{"formula": "KGaZrCl6", "sg": "P42nm", "xc": "r2SCAN+rVV10", "modulus of the gallium nuclear quadrupole coupling e²Qq/h [MHz]": 5.79, "highest Ga NQR frequency [MHz]": 3.24, "principal component of the electric field gradient at the zirconium site [×10²¹ V/m²]": -1.88, "(Vxx − Vyy)/Vzz at the Zr site": 0.75, "modulus of the zirconium nuclear quadrupole coupling e²Qq/h [MHz]": 8.00, "highest Zr NQR frequency [MHz]": 2.20}
{"formula": "PaLi₂K₂Se₄", "sg": "C2/m, monoclinic", "xc": "r2SCAN+rVV10", "modulus of the lithium nuclear quadrupole coupling e²Qq/h [MHz]": 0.032, "highest Li NQR frequency [MHz]": 0.018}
{"formula": "NiCu3Al2", "sg": "Cmmm", "xc": "r2SCAN", "modulus of the aluminum nuclear quadrupole coupling e²Qq/h [MHz]": 1.40, "highest Al NQR frequency [MHz]": 0.416}
{"formula": "MoBaCl₆", "sg": "R3̄, rhombohedral", "xc": "r2SCAN+U+rVV10", "modulus of the molybdenum nuclear quadrupole coupling e²Qq/h [MHz]": 8.09, "highest Mo NQR frequency [MHz]": 2.43, "principal component of the electric field gradient at the chlorine site [×10²¹ V/m²]": 11.8, "(Vxx − Vyy)/Vzz at the Cl site": 0.14, "modulus of the chlorine nuclear quadrupole coupling e²Qq/h [MHz]": 23.4, "highest Cl NQR frequency [MHz]": 11.7}